Calculated properties

r2SCAN predicts that Yb4OCl6 (P63mc) has a density-of-states mass of conduction electrons of 0.35 m₀, a 300 K effective density of conduction-band states N_C of 5.3e+18 cm^-3, a gap to the next-higher conduction band of 0.69 eV, a density-of-states mass m_d* for holes of 44 m₀, a valence band effective density of states N_v at room temperature of 7.3e+21 cm^-3 and a ΔE(VB1–VB2) of 0.00 eV.